First-principles data

Calculations on a bilayer with SnSe2 on top of PtTeSe with r2SCAN+rVV10 with HSE06 band edges (remark: this method failed a lab check: barrier for holes) yield a hole barrier from the lower sheet into the upper of 0.879 eV. With DFT (r2SCAN), we obtain for CaFe4Ga8 intermetallic (space group I4/mmm) a magnetic moment of 0.68 μB/atom. With DFT (r2SCAN), we obtain for Ti3Cr2 (space group R-3m) a volume of 14.5 Å³/atom. With r2SCAN+rVV10, we obtain for ordered Hf0.25Zr0.75Bi (space group Pmmn) a unscreened plasma energy of free electrons of 4.22 eV, a least unscreened plasma energy over polarisations of 2.61 eV, a lowest plasmon of 16.65 eV, a sunlight absorbed by an opaque piece of 47 %, a daylight through a 10 nm film of 20 % and a width of hyperbolic range of 0.03 eV. With r2SCAN+rVV10, we obtain for the silver scandium uranium selenide AgScUSe4 (space group Imma) an energy above hull of 17 meV/atom, a cohesive energy of 4.83 eV/atom, a density of 6.28 g/cm³ and a formation energy with spin-orbit coupling of -1.369 eV/atom. With the study of adsorption in HSE06+D4 (starting from r2SCAN's structures), we obtain for the (112) surface plane of ZrRhCu2 intermetallic (space group I4/mmm) an adsorption energy of H by HSE06+D4 of -0.83 eV. Calculations on Ru1 Se1 Te1 (space group P213) with hybrid DFT (HSE06) yield a strongest infrared line in HSE06 of 271 cm⁻¹, a strength of the strongest infrared line in HSE06 of 518 km/mol per formula unit, a strength per volume of all the infrared lines in HSE06 of 12.14 km/mol per Å³, a share of the strongest infrared line in the strength of all, in HSE06 of 73 % and a highest vibration at Γ, without the longitudinal shift, in HSE06 of 271 cm⁻¹. With DFT (r2SCAN), we obtain for the silver thorium fluoride Ag2ThF6 (space group Immm) a hole mass (along a) of 3.3 m_e and a hole mass (along b) of 8.9 m_e.